DFT results

Calculations on CoPd4In5 (P4/mmm) with PBEsol+DMFT yield a max. long-lived d moment (PM state) of 0.431 μB, a largest instantaneous d-shell moment m_inst of 1.375 μB and a m*/m_band of 1.415.
With PBEsol+DMFT, we obtain for the Rh₃NiGa₂ (112̄0) surface (P3̄m1, trigonal) (d_slab = 6.3 Å) a max. long-lived d moment (PM state) of 0.739 μB and a largest instantaneous d-shell moment m_inst of 1.196 μB.